* Sr3ZnPtO6 (R-3c), neutral missing oxygen atom, O-rich: r²SCAN unrelaxed formation energy 4.38 eV, change of net moment 0.0 μB
* CaLaPt (F-43m), neutral Ca vacancy, Ca-rich: r²SCAN unrelaxed formation energy 1.53 eV, change of net moment 0.0 μB
* LaYPd2Ga2 (P-3m1), neutral Ga vacancy, Ga-rich: r²SCAN unrelaxed formation energy 1.81 eV, change of net moment 0.0 μB
* kyanite (Al2SiO5) (P-1), neutral O vacancy, site 2i at 0.03 0.29 0.05, O-rich: r²SCAN unrelaxed formation energy 6.91 eV, change of net moment 0.0 μB
* W2C (P-31m), neutral missing tungsten atom, W-rich: r²SCAN unrelaxed formation energy 2.00 eV, change of net moment 0.0 μB
* SrZn2Sb2 (P-3m1), neutral missing antimony atom, Sb-rich: r2SCAN+rVV10 (remark: ends as Zn on Sb's site beside a vacancy of Zn) unrelaxed formation energy 3.32 eV
* Sc2AsSe (P63/mmc), neutral As vacancy, As-rich: r²SCAN unrelaxed formation energy 4.35 eV, change of net moment 0.0 μB
* Rh8Zn5B4 (Cmmm), neutral missing rhodium atom, under rhodium-rich conditions, 8p position at fractional coordinates 0.17, 0.41, 0: r²SCAN unrelaxed formation energy 2.21 eV, change of net moment 0.0 μB
* SrCa2Pd2Pt7 (R-3m), neutral missing strontium atom, Sr-rich: r²SCAN unrelaxed formation energy 4.52 eV
* trigonal V6C5, neutral missing carbon atom, site 3a at 0.44 0.56 1/3, C-rich: r²SCAN unrelaxed formation energy 1.70 eV, change of net moment 0.0 μB
* TiSn3O8 (Immm), neutral O vacancy, site 4g at 0 0.3 0, O-rich: r²SCAN unrelaxed formation energy 5.00 eV, change of net moment 0.0 μB
* Ir5ZnIn2B2 (P4/mbm), neutral missing indium atom, In-rich: r²SCAN unrelaxed formation energy 0.95 eV, change of net moment 0.0 μB
* BaSr2MgSi2O8 (P-3m1), neutral missing oxygen atom, 2d position, fractional coordinates 1/3, 2/3, 1.0, oxygen-rich environment: r²SCAN unrelaxed formation energy 6.16 eV, change of net moment 0.0 μB
* orthorhombic Sr2Ge (Pnma), neutral missing germanium atom, Ge-rich: r²SCAN unrelaxed formation energy 3.18 eV, change of net moment 1.9 μB
* stannite Cu2CdGeSe4 (I-42m), neutral Ge vacancy, Ge-rich: r²SCAN unrelaxed formation energy 3.04 eV
* TiO (P-62m), neutral missing oxygen atom, O-rich: r2SCAN+U unrelaxed formation energy 6.16 eV, change of net moment 0.0 μB
* AgInW2O8 (P2/c), neutral missing indium atom, In-rich: r²SCAN unrelaxed formation energy 8.48 eV
* tetragonal Ba2YCu3O6, neutral missing oxygen atom, 4i, frac. coords. 0 0.5 0.12, μ_O at the O-rich limit: r²SCAN unrelaxed formation energy 3.53 eV, change of net moment 0.0 μB
* IrVO5 (C2/c), neutral missing vanadium atom, V-rich: r²SCAN unrelaxed formation energy 13.21 eV
* A15 Nb3Si, neutral missing silicon atom, Si-rich: r²SCAN (remark: ends as Nb on Si's site beside a vacancy of Nb) unrelaxed formation energy 4.85 eV, change of net moment 0.0 μB